- hexagonal Ni$_{3}$Ti$_{2}$Zr$_{3}$ (space group #193): r²SCAN (remark: metallic, and in good metals electrons carry most of the heat) K/G 3.07, longitudinal sound velocity 5.32 km s⁻¹, S-wave velocity V$_{S}$ 2.54 km s⁻¹, average speed of sound 2.85 km s⁻¹, T$_{D}$ 333 K, minimum lattice thermal conductivity κ$_{min}$ 0.89 W m⁻¹ K⁻¹
- tetragonal Bi$_{2}$Cr$_{2}$Ca (space group #139): r²SCAN site magnetic moment (max.) 3.53 μ_B, saturation magnetisation μ_0M_s 0.03 T, Fermi-level spin polarization magnitude 45 %, energy by which FM order is favored over the best competing order -290 meV per magnetic atom
- tetragonal Zn$_{2}$Hg$_{2}$MgSe$_{5}$ (space group #119): HSE lowest optical phonon frequency at Γ (imaginary shown as negative) 21.46 cm-1
- monoclinic In$_{2}$SSe$_{2}$ (space group #8): HSE mass density 4.729 g/cc, mean nearest-neighbour (NN) spacing 2.489 Å, avg. distance from In to its 4 NNs 2.576 Å